formula	symmetry	system	method	energy of Mn²⁺'s emission from r2SCAN+U [eV]
monoclinic ordered TlCd0.5Zn0.5F3	P2/c	-	r²SCAN+U, scaled to measurement	2.03
rhombohedral CaSnF6	R-3	ion: Mn2+	r²SCAN+U, scaled to measurement	2.362
tetragonal CaTh(AsO4)2	I-4m2	-	r²SCAN+U, scaled to measurement	2.59